Computed values

P63/mmc NbSe2(0001) on Cmce Bi2TeO6(110) was studied in r2SCAN+rVV10 (remark: this method failed a lab check: work of separation), where its W_sep equals 0.37 J m-2.

Within r2SCAN+rVV10, Pca2_1 ZrO2(210) with a Pna2_1 MgGeN2(010) overlayer is found to have a W_sep of 1.74 J m-2, a d_min (film–substrate) of 1.82 Å and an interface dipole of 0.47 eV.

Fm-3m HfN(100) on P-1 HfZrO4(001) [baddeleyite (001)] was studied in r2SCAN+rVV10 (remark: this method failed a lab check: work of separation), where its W_sep equals 2.03 J m-2.

F-43m BN(111)B with a R-3 ZnTiO3(0001) overlayer was studied in r2SCAN+rVV10, where its W_sep equals 2.26 J m-2, its d_min (film–substrate) equals 1.36 Å and its interface dipole equals -1.78 eV.

Within r2SCAN+rVV10, P6_3/mmc PtSb(10-10) with an I4_1/amd Mo2N(001) overlayer is found to have a W_sep of 1.76 J m-2, a d_min (film–substrate) of 2.64 Å and a Φ(Mo2N) − Φ(PtSb) of -0.78 eV.

R-3m Ba3V2O8(01-12) on Fm-3m LaN(100) was studied in r2SCAN+rVV10, where its W_sep equals 0.597 J m-2, its d_min (film–substrate) equals 2.56 Å and its interface dipole equals -0.833 eV.

I4_1/amd HfSiO4(110) with a Fm-3m Ag(100) overlayer was studied in r2SCAN+rVV10 (remark: this method failed a lab check: work of separation), where its W_sep equals 0.559 J m-2.

Within r2SCAN+rVV10, P2_1 Te2O5(10-1) with a P4_2/mnm ZnF2(101) overlayer, coincidence cell 4 is found to have a W_sep of 1.20 J m-2, a d_min (film–substrate) of 1.97 Å and an interface dipole of -0.119 eV.

Within r2SCAN+rVV10, Pnma YCuS2(100) with a Fm-3m KCl(100) overlayer is found to have a W_sep of 0.283 J m-2, a d_min (film–substrate) of 2.71 Å and an interface dipole of -1.37 eV.

Within r2SCAN+rVV10, F-43m AlSb(100) with a Fm-3m Pt(100) overlayer (remark: this method failed a lab check: work of separation) is found to have a W_sep of 4.03 J m-2.

Within r2SCAN+rVV10, P6_3/mmc LaSeF(10-10) with a C2/m Lu2Si2O7(110) overlayer is found to have a W_sep of 0.87 J m-2, a d_min (film–substrate) of 2.09 Å and an interface dipole of 0.42 eV.

Fd-3m Si(111) with a Fm-3m Au(111) overlayer was studied in r2SCAN+rVV10 (remark: this method failed a lab check: work of separation), where its W_sep equals 2.67 J m-2.

Pmc2_1 InGaN2(010) [wurtzite (10-10)] with a P6_3/mmc ScAl3C3(10-10) overlayer was studied in r2SCAN+rVV10, where its W_sep equals 1.92 J m-2, its d_min (film–substrate) equals 1.90 Å and its interface dipole equals -0.12 eV.

Within r2SCAN+rVV10, the Co(0001)/ruthenium diboride-structured OsB2(210) interface (remark: this method failed its lab check) is found to have a W_sep of 3.88 J m-2, a work of adhesion (capped at twice the metal surface energy) of 3.88 J m-2 and a Young's contact angle of 58 deg.

Pmc2_1 InGaN2(010) [wurtzite (10-10)] with a P-42_1c Pd4Se(100) overlayer, coincidence cell 2 was studied in r2SCAN+rVV10 (remark: this method failed a lab check: work of separation), where its W_sep equals 2.70 J m-2.

R-3m Sr3V2O8(01-12) with a P4_2/nmc ZrO2(001) overlayer was studied in r2SCAN+rVV10, where its W_sep equals 0.948 J m-2, its d_min (film–substrate) equals 2.09 Å and its interface dipole equals 1.64 eV.

Within r2SCAN+rVV10, P6_3/mmc WS2(0001) with a Pa-3 PtP2(110) overlayer is found to have a W_sep of 0.31 J m-2, a d_min (film–substrate) of 2.92 Å and an interface dipole of 0.08 eV.

Within r2SCAN+rVV10, Fm-3m SrTe(100) on Pnna GeAsSe(001) is found to have a W_sep of 0.283 J m-2, a d_min (film–substrate) of 3.55 Å and an interface dipole of -0.176 eV.

Within r2SCAN+rVV10, P2_1/c HfO2(11-1) with a Ccce AuSn4(010) overlayer (remark: this method failed a lab check: work of separation) is found to have a W_sep of 0.582 J m-2.

Within r2SCAN+rVV10, P6_3/mmc MoTe2(0001) with a P-3m1 PdTe2(0001) overlayer (remark: this method failed a lab check: work of separation) is found to have a W_sep of 0.322 J m-2.

Within r2SCAN+rVV10, Fm-3m Ar(110) with an Im-3m Mo(110) overlayer (remark: this method failed a lab check: work of separation) is found to have a W_sep of 0.145 J m-2.

Within r2SCAN+rVV10, Fm-3m Cu(110) with a P6_3/mmc AuSn(10-11) overlayer, coincidence cell 4 is found to have a W_sep of 2.34 J m-2, a d_min (film–substrate) of 2.51 Å and a Φ(AuSn) − Φ(Cu) of 0.0969 eV.

Within r2SCAN+rVV10, P6/mmm LaCu2(10-11) with a Pa-3 CuS2(110) overlayer is found to have a W_sep of 3.82 J m-2, a d_min (film–substrate) of 2.21 Å and a Φ(CuS2) − Φ(LaCu2) of 2.24 eV.

Within r2SCAN+rVV10, Fm-3m NiO(100) on I4/mcm SrS2(112) is found to have a W_sep of 1.10 J m-2, a d_min (film–substrate) of 2.30 Å and an interface dipole of 0.435 eV.